First-principles data

| Compound | Symmetry | Theory | Result |
|---|---|---|---|
| Sr2CaS3 | Immm, #71 | r2SCAN+rVV10 | root-mean-square displacement of strontium atoms along a at 298 K 0.088 Å; rms displacement of Sr along the b axis at 298 K 0.087 Å; 298 K rms displacement ⟨u_c²⟩^(1/2) of strontium atoms 0.089 Å; root-mean-square displacement of calcium atoms along a at 298 K 0.093 Å; rms displacement of Ca along the b axis at 298 K 0.101 Å; 298 K rms displacement ⟨u_c²⟩^(1/2) of calcium atoms 0.091 Å |
| thoreaulite (SnTa2O6) | - | r2SCAN | root-mean-square displacement of tin atoms along a at 298 K 0.092 Å; rms displacement of Sn along the b axis at 298 K 0.075 Å; 298 K rms displacement ⟨u_c²⟩^(1/2) of tin atoms 0.107 Å; root-mean-square displacement of tantalum atoms along a at 298 K 0.059 Å; rms displacement of Ta along the b axis at 298 K 0.059 Å; 298 K rms displacement ⟨u_c²⟩^(1/2) of tantalum atoms 0.058 Å |
| Ca5Mn4O9 | Cm, #8 | r2SCAN+U | root-mean-square displacement of oxygen atoms along a at 298 K 0.080 Å; rms displacement of O along the b axis at 298 K 0.081 Å; 298 K rms displacement ⟨u_c²⟩^(1/2) of oxygen atoms 0.079 Å |
| NaOsO3 | Pnma | r2SCAN | root-mean-square displacement of oxygen atoms along a at 298 K 0.078 Å; rms displacement of O along the b axis at 298 K 0.078 Å; 298 K rms displacement ⟨u_c²⟩^(1/2) of oxygen atoms 0.076 Å |
| LiMnO(PO4) | P-1 | r2SCAN+U | root-mean-square displacement of lithium atoms along a at 298 K 0.109 Å; rms displacement of Li along the b axis at 298 K 0.116 Å; 298 K rms displacement ⟨u_c²⟩^(1/2) of lithium atoms 0.248 Å; root-mean-square displacement of manganese atoms along a at 298 K 0.060 Å; rms displacement of Mn along the b axis at 298 K 0.060 Å; 298 K rms displacement ⟨u_c²⟩^(1/2) of manganese atoms 0.052 Å |
| Ba3Ho2Cu2PtO10 | C2/m, #12 | r2SCAN | root-mean-square displacement of oxygen atoms along a at 298 K 0.083 Å; rms displacement of O along the b axis at 298 K 0.086 Å; 298 K rms displacement ⟨u_c²⟩^(1/2) of oxygen atoms 0.085 Å |
| SrP3 | C2/m | r2SCAN | root-mean-square displacement of strontium atoms along a at 298 K 0.105 Å; rms displacement of Sr along the b axis at 298 K 0.112 Å; 298 K rms displacement ⟨u_c²⟩^(1/2) of strontium atoms 0.105 Å; root-mean-square displacement of phosphorus atoms along a at 298 K 0.101 Å; rms displacement of P along the b axis at 298 K 0.091 Å; 298 K rms displacement ⟨u_c²⟩^(1/2) of phosphorus atoms 0.100 Å |
| thenardite-type cadmium orthosilicate | - | r2SCAN | root-mean-square displacement of cadmium atoms along a at 298 K 0.088 Å; rms displacement of Cd along the b axis at 298 K 0.096 Å; 298 K rms displacement ⟨u_c²⟩^(1/2) of cadmium atoms 0.075 Å; root-mean-square displacement of silicon atoms along a at 298 K 0.069 Å; rms displacement of Si along the b axis at 298 K 0.073 Å; 298 K rms displacement ⟨u_c²⟩^(1/2) of silicon atoms 0.071 Å |
| x-dicalcium silicate | - | r2SCAN | root-mean-square displacement of calcium atoms along a at 298 K 0.102 Å; rms displacement of Ca along the b axis at 298 K 0.090 Å; 298 K rms displacement ⟨u_c²⟩^(1/2) of calcium atoms 0.107 Å; root-mean-square displacement of silicon atoms along a at 298 K 0.080 Å; rms displacement of Si along the b axis at 298 K 0.078 Å; 298 K rms displacement ⟨u_c²⟩^(1/2) of silicon atoms 0.085 Å |
| Gd2Ti4O11 | C2/c, #15 | r2SCAN | root-mean-square displacement of gadolinium atoms along a at 298 K 0.076 Å; rms displacement of Gd along the b axis at 298 K 0.071 Å; 298 K rms displacement ⟨u_c²⟩^(1/2) of gadolinium atoms 0.068 Å; root-mean-square displacement of titanium atoms along a at 298 K 0.070 Å; rms displacement of Ti along the b axis at 298 K 0.064 Å; 298 K rms displacement ⟨u_c²⟩^(1/2) of titanium atoms 0.069 Å |
| SrGaSbO5 | C2/c, #15 | r2SCAN | root-mean-square displacement of antimony atoms along a at 298 K 0.062 Å; rms displacement of Sb along the b axis at 298 K 0.059 Å; 298 K rms displacement ⟨u_c²⟩^(1/2) of antimony atoms 0.060 Å; root-mean-square displacement of oxygen atoms along a at 298 K 0.090 Å; rms displacement of O along the b axis at 298 K 0.079 Å; 298 K rms displacement ⟨u_c²⟩^(1/2) of oxygen atoms 0.094 Å |
| GaRhO3 | R-3, #148 | r2SCAN | 298 K rms displacement ⟨u_c²⟩^(1/2) of gallium atoms 0.064 Å; r.m.s. amplitude of thermal vibration of Ga transverse to the c-axis at T = 298 K 0.059 Å; 298 K rms displacement ⟨u_c²⟩^(1/2) of rhodium atoms 0.052 Å; r.m.s. amplitude of thermal vibration of Rh transverse to the c-axis at T = 298 K 0.048 Å; 298 K rms displacement ⟨u_c²⟩^(1/2) of oxygen atoms 0.069 Å; r.m.s. amplitude of thermal vibration of O transverse to the c-axis at T = 298 K 0.063 Å |
| Ag2S | P21212 | r2SCAN+rVV10 | root-mean-square displacement of silver atoms along a at 298 K 0.138 Å; rms displacement of Ag along the b axis at 298 K 0.128 Å; 298 K rms displacement ⟨u_c²⟩^(1/2) of silver atoms 0.178 Å; root-mean-square displacement of sulfur atoms along a at 298 K 0.135 Å; rms displacement of S along the b axis at 298 K 0.126 Å; 298 K rms displacement ⟨u_c²⟩^(1/2) of sulfur atoms 0.116 Å |
| SrAlSiN3 | P21 | r2SCAN | root-mean-square displacement of strontium atoms along a at 298 K 0.079 Å; rms displacement of Sr along the b axis at 298 K 0.069 Å; 298 K rms displacement ⟨u_c²⟩^(1/2) of strontium atoms 0.078 Å; root-mean-square displacement of aluminum atoms along a at 298 K 0.058 Å; rms displacement of Al along the b axis at 298 K 0.057 Å; 298 K rms displacement ⟨u_c²⟩^(1/2) of aluminum atoms 0.056 Å |
| monoclinic double perovskite La2MgHfO6 | - | r2SCAN | root-mean-square displacement of hafnium atoms along a at 298 K 0.058 Å; rms displacement of Hf along the b axis at 298 K 0.059 Å; 298 K rms displacement ⟨u_c²⟩^(1/2) of hafnium atoms 0.058 Å; root-mean-square displacement of oxygen atoms along a at 298 K 0.082 Å; rms displacement of O along the b axis at 298 K 0.085 Å; 298 K rms displacement ⟨u_c²⟩^(1/2) of oxygen atoms 0.084 Å |
| MnSc2ZrS6 | R3, #146 | r2SCAN | 298 K rms displacement ⟨u_c²⟩^(1/2) of manganese atoms 0.112 Å; r.m.s. amplitude of thermal vibration of Mn transverse to the c-axis at T = 298 K 0.106 Å; 298 K rms displacement ⟨u_c²⟩^(1/2) of scandium atoms 0.090 Å; r.m.s. amplitude of thermal vibration of Sc transverse to the c-axis at T = 298 K 0.091 Å; 298 K rms displacement ⟨u_c²⟩^(1/2) of zirconium atoms 0.085 Å; r.m.s. amplitude of thermal vibration of Zr transverse to the c-axis at T = 298 K 0.089 Å |
| Li2GaAlSe4 | I-4 | r2SCAN | 298 K rms displacement ⟨u_c²⟩^(1/2) of lithium atoms 0.160 Å; r.m.s. amplitude of thermal vibration of Li transverse to the c-axis at T = 298 K 0.145 Å; 298 K rms displacement ⟨u_c²⟩^(1/2) of gallium atoms 0.105 Å; r.m.s. amplitude of thermal vibration of Ga transverse to the c-axis at T = 298 K 0.109 Å; 298 K rms displacement ⟨u_c²⟩^(1/2) of aluminum atoms 0.104 Å; r.m.s. amplitude of thermal vibration of Al transverse to the c-axis at T = 298 K 0.107 Å |
| YAg3P2S8 | C2/c, #15 | r2SCAN | root-mean-square displacement of phosphorus atoms along a at 298 K 0.111 Å; rms displacement of P along the b axis at 298 K 0.109 Å; 298 K rms displacement ⟨u_c²⟩^(1/2) of phosphorus atoms 0.107 Å; root-mean-square displacement of sulfur atoms along a at 298 K 0.131 Å; rms displacement of S along the b axis at 298 K 0.128 Å; 298 K rms displacement ⟨u_c²⟩^(1/2) of sulfur atoms 0.129 Å |
| NiSi(BO3)2 | R-3 | r2SCAN+U | 298 K rms displacement ⟨u_c²⟩^(1/2) of nickel atoms 0.063 Å; r.m.s. amplitude of thermal vibration of Ni transverse to the c-axis at T = 298 K 0.059 Å; 298 K rms displacement ⟨u_c²⟩^(1/2) of silicon atoms 0.055 Å; r.m.s. amplitude of thermal vibration of Si transverse to the c-axis at T = 298 K 0.049 Å; 298 K rms displacement ⟨u_c²⟩^(1/2) of boron atoms 0.068 Å; r.m.s. amplitude of thermal vibration of B transverse to the c-axis at T = 298 K 0.055 Å |
| RbCdPO4 | P21/m, #11 | r2SCAN | root-mean-square displacement of phosphorus atoms along a at 298 K 0.089 Å; rms displacement of P along the b axis at 298 K 0.110 Å; 298 K rms displacement ⟨u_c²⟩^(1/2) of phosphorus atoms 0.099 Å; root-mean-square displacement of oxygen atoms along a at 298 K 0.114 Å; rms displacement of O along the b axis at 298 K 0.138 Å; 298 K rms displacement ⟨u_c²⟩^(1/2) of oxygen atoms 0.125 Å |
| IrAsS4 | C2/m, #12 | r2SCAN+rVV10 | root-mean-square displacement of iridium atoms along a at 298 K 0.079 Å; rms displacement of Ir along the b axis at 298 K 0.052 Å; 298 K rms displacement ⟨u_c²⟩^(1/2) of iridium atoms 0.055 Å; root-mean-square displacement of arsenic atoms along a at 298 K 0.088 Å; rms displacement of As along the b axis at 298 K 0.069 Å; 298 K rms displacement ⟨u_c²⟩^(1/2) of arsenic atoms 0.066 Å |
| YTiSbO6 | P312, #149 | r2SCAN | 298 K rms displacement ⟨u_c²⟩^(1/2) of yttrium atoms 0.063 Å; r.m.s. amplitude of thermal vibration of Y transverse to the c-axis at T = 298 K 0.076 Å; 298 K rms displacement ⟨u_c²⟩^(1/2) of titanium atoms 0.086 Å; r.m.s. amplitude of thermal vibration of Ti transverse to the c-axis at T = 298 K 0.062 Å; 298 K rms displacement ⟨u_c²⟩^(1/2) of antimony atoms 0.067 Å; r.m.s. amplitude of thermal vibration of Sb transverse to the c-axis at T = 298 K 0.056 Å |
| beta-sodium manganese dioxide | - | r2SCAN+U | root-mean-square displacement of sodium atoms along a at 298 K 0.090 Å; rms displacement of Na along the b axis at 298 K 0.098 Å; 298 K rms displacement ⟨u_c²⟩^(1/2) of sodium atoms 0.084 Å; root-mean-square displacement of manganese atoms along a at 298 K 0.054 Å; rms displacement of Mn along the b axis at 298 K 0.085 Å; 298 K rms displacement ⟨u_c²⟩^(1/2) of manganese atoms 0.061 Å |
| double perovskite La2MgRhO6 | - | r2SCAN | root-mean-square displacement of lanthanum atoms along a at 298 K 0.074 Å; rms displacement of La along the b axis at 298 K 0.075 Å; 298 K rms displacement ⟨u_c²⟩^(1/2) of lanthanum atoms 0.072 Å; root-mean-square displacement of magnesium atoms along a at 298 K 0.068 Å; rms displacement of Mg along the b axis at 298 K 0.068 Å; 298 K rms displacement ⟨u_c²⟩^(1/2) of magnesium atoms 0.066 Å |